DFT results

Within vdW-DF2, ScAlN₂ (scandium aluminum nitride) [P4/mmm, no. 123] is found to have a volume of the unit cell of 43.16 Å³ and a number of atoms in the cell of 4. Within PBEsol, Pd [Fm-3m] is found to have a volume of the unit cell of 58.16 Å³ and a number of atoms in the cell of 4. Within SCAN, ZrWO₅ (zirconium tungsten oxide) [I4mm, no. 107] is found to have a volume of the unit cell (14 atoms) of 272.1 Å³. Within PET-MAD-S 1.6 (machine-learned potential), LiCdPtSn intermetallic [F4̄3m, no. 216] is found to have a volume of the unit cell (Z = 4) of 276.7 Å³.